First-principles data

| Crystal | Space group | Functional | Result |
|---|---|---|---|
| HfIrAl | Pnma, no. 62 | DFT-r2SCAN | Hf 5d PDOS at E_F (states/eV/Hf atom) 0.58; Ir 5d PDOS at E_F (states/eV/Ir atom) 0.26; Al 3p PDOS at E_F (states/eV/Al atom) 0.30 |
| La₄Al₁₃ | C2/m, no. 12 | DFT-r2SCAN | La 5d PDOS at E_F (states/eV/La atom) 0.44; La 4f PDOS at E_F (states/eV/La atom) 0.063; Al 3p PDOS at E_F (states/eV/Al atom) 0.17 |
| Au₂P₂S₆ | C2/m, no. 12 | r²SCAN+rVV10 | Au 5d PDOS at E_F (states/eV/Au atom) 0.18; P 3p PDOS at E_F (states/eV/P atom) 0.021; S 3p PDOS at E_F (states/eV/S atom) 0.13 |
| AmAgZnP2 | P3m1 | DFT-r2SCAN | Am 6d PDOS at E_F (states/eV/Am atom) 0.20; Am 5f PDOS at E_F (states/eV/Am atom) 1.31; Ag 4d PDOS at E_F (states/eV/Ag atom) 0.11; Zn 3d PDOS at E_F (states/eV/Zn atom) 0.008; P 3p PDOS at E_F (states/eV/P atom) 0.31 |
| BaNiTiS3 | Cmcm | DFT-r2SCAN | Ba 5d PDOS at E_F (states/eV/Ba atom) 0.042; Ni 3d PDOS at E_F (states/eV/Ni atom) 0.51; Ti 3d PDOS at E_F (states/eV/Ti atom) 0.50; S 3p PDOS at E_F (states/eV/S atom) 0.098 |
| ScTe | P4/nmm | r²SCAN+rVV10 | Sc 3d PDOS at E_F (states/eV/Sc atom) 1.02; Te 5s PDOS at E_F (states/eV/Te atom) 0.007; Te 5p PDOS at E_F (states/eV/Te atom) 0.098 |
| Y₃RhAu | P1̄, no. 2 | DFT-r2SCAN | Y 4d PDOS at E_F (states/eV/Y atom) 0.82; Rh 4d PDOS at E_F (states/eV/Rh atom) 0.21; Au 5d PDOS at E_F (states/eV/Au atom) 0.064 |
| Y₈CAs₃Se₃ | R3̄m, no. 166 | r²SCAN+rVV10 | Y 4d PDOS at E_F (states/eV/Y atom) 0.76; C 2p PDOS at E_F (states/eV/C atom) 0.042; As 4s PDOS at E_F (states/eV/As atom) 0.003; As 4p PDOS at E_F (states/eV/As atom) 0.092; Se 4p PDOS at E_F (states/eV/Se atom) 0.077 |